Computed values

Q: What does r2SCAN+rVV10 with HSE06 band edges give for an orthorhombic PtSi(101) contact to orthorhombic perovskite YScO3(100) (remark: this method failed a lab check: a barrier's change between two metals on one substrate)?
A: The Φ_Bn is 2.83 eV and the Φ_Bp is 3.47 eV.

Task: estimate the HSE06 result for Co_Ni at the NiSi(001)/Si(001) interface (1.12×10¹⁴ per cm²) (remark: an idealized interface; the same calculation in r2SCAN failed its lab check).
Answer: Schottky barrier height for electrons 0.86 eV and p-type Schottky barrier height 0.29 eV

Q: What does r2SCAN+rVV10 with HSE06 band edges give for a trigonal Sc2C(01-11) contact to scheelite-type SrZnF4(101) (remark: this method failed a lab check: a barrier's change between two metals on one substrate)?
A: The Φ_Bn is 0.70 eV and the Φ_Bp is 6.96 eV.

Task: estimate the r2SCAN+rVV10 with HSE06 band edges result for an orthorhombic PtGe2(101) contact to half-Heusler YNiSb(100) (remark: this method failed a lab check: a barrier's change between two metals on one substrate).
Answer: Φ_Bn 0.23 eV and Φ_Bp 0.17 eV